First-principles data

Na12Au2CuAgO8 (space group Amm2, orthorhombic) by DFT (PBE) → unit cell volume 878.9 Å³, number of formula units Z 2
Ba2AgO3 (space group Immm, orthorhombic) by DFT (PBEsol) → unit cell volume (12 atoms) 211.8 Å³, volume per atom 17.65 Å³